AgLiPd₂Zr₂ in Amm2 was studied in r2SCAN meta-GGA, where its unit cell volume (12 atoms) equals 211.7 Å³.

AgGe2Te3 in P-3m1 was studied in r2SCAN+rVV10, where its unit cell volume (6 atoms) equals 151.5 Å³ and its volume per atom equals 25.25 Å³.

AlCuTe₂ in Pmn2₁ was studied in SevenNet-0 (machine-learned potential), where its unit cell volume equals 225.0 Å³, its number of formula units Z equals 2 and its volume per atom equals 28.12 Å³.

CdSc₂N in P6₃/mmc was studied in r2SCAN meta-GGA, where its unit cell volume equals 136.1 Å³ and its number of formula units Z equals 2.